{"formula": "La₂Ir₄ZnGa₃", "sg": "P4̄m2, tetragonal", "xc": "r2SCAN", "unsigned quadrupole coupling constant (QCC) of Zn [MHz]": 1.24, "highest-frequency Zn NQR line [MHz]": 0.372}
{"formula": "BaAu₂Zn₂", "sg": "I4/mmm, tetragonal", "xc": "r2SCAN", "unsigned quadrupole coupling constant (QCC) of Zn [MHz]": 1.18, "highest-frequency Zn NQR line [MHz]": 0.353}